Simulation summary

## Al3Zr4 (space group P6/mmm, #191), (21-31) facet
r²SCAN results
E_surf: 2.0 J m-2

## Sn4AuPt2 (space group R-3m, #166), (0001) facet, 9.2 Å film
r²SCAN results
E_surf: 0.9 J m-2

## pilsenite (Bi4Te3) (space group R-3m, #166), (10-14) facet
r2SCAN+D4 results
E_surf: 0.5 J m-2

## Rh3Fe4 (space group R-3m, #166), (10-17) facet
r²SCAN results
E_surf: 2.2 J m-2

## ZnRh4Sc3 (space group R-3m, #166), (11-23) facet
r²SCAN results
E_surf: 2.0 J m-2

## LiFe3Ni12 (space group Im-3m), (111) surface
r²SCAN results
E_surf: 2.2 J m-2

## NaV4S8 (space group Cm), (10-1) surface
r²SCAN results
E_surf: 0.2 J m-2

## AlHf2 (space group I4/mcm, #140), (100) facet, top layer Hf, then Al
r²SCAN results
E_surf: 2.2 J m-2

## In15Ir32B32P (space group C2/m, #12), (021) facet
r²SCAN results
E_surf: 1.5 J m-2

## zincblende GaAs (space group F-43m, #216), (110) facet, top layer GaAs, then GaAs
r²SCAN results
E_surf: 0.7 J m-2
experiment: surface energy = 0.86 J/m² (zinc-blende, (110) face)

## NiAs-type FeN (space group P6_3/mmc, #194), (21-30) facet
r²SCAN results
remark: perhaps lowered by a distortion
E_surf: 1.4 J m-2

## Ni2Y2O7 (space group Fd-3m, #227), (331) facet, no spin
r²SCAN results
remark: may be polar
E_surf: 1.5 J m-2

## CdTe (space group Pmmn, #59), (001) facet, 13.8 Å film
PET-OMat-S (machine-learned potential) results
E_surf: 0.4 J m-2

## Co6Ti2B (space group Fm-3m, #225), (110) facet, top layer 2 Co, then Ti2Co2B
r²SCAN results
E_surf: 3.0 J m-2

## SnAg2TeS2 (space group Imm2, #44), (132) facet
r2SCAN+rVV10 results
E_surf: 0.5 J m-2

## VCr2MnTe6 (space group P-31c, #163), (2-1-12) facet
r²SCAN results
E_surf: 0.5 J m-2

## Mn3Fe13 (space group Amm2), (011) surface
r²SCAN results
E_surf: 2.3 J m-2

## orthorhombic perovskite AlScO3, (102) facet
r²SCAN results
E_surf: 1.8 J m-2

## FeMo5Ta6 (space group Immm, #71), (011) facet
r²SCAN results
E_surf: 3.2 J m-2

## CdPb4S3Se2 (space group I4mm, #107), (100) facet, 6.3 Å film
GGA-PBEsol results
E_surf: 0.6 J m-2

## SnSi9 (space group P2_1, #4), (20-1) facet
r²SCAN results
E_surf: 1.2 J m-2

## TmN (space group Fm-3m, #225), (210) facet, top layer TmN, then TmN
r²SCAN results
E_surf: 1.9 J m-2

## Sr2YNbO6 (space group P21/c), (100) surface
r²SCAN results
E_surf: 1.2 J m-2

## BeTi3O (space group Cmcm, #63), (010) facet
r²SCAN results
E_surf: 2.0 J m-2